Calculated properties

* BiO4Ru in C2/c: r2SCAN unit cell volume (24 atoms) 297.6 Å³
* Cd3Se2Te in Fdd2: PET-OMat-S+D3(BJ) (machine-learned potential) cell volume 2936 Å³, number of atoms in the cell 96
* AsGa3P2 in C2/m: PET-OMAD-S (machine-learned potential) unit cell volume (24 atoms) 505.3 Å³
* HfBrCl in P21/m: HSEsol conventional cell volume (6 atoms) 150.5 Å³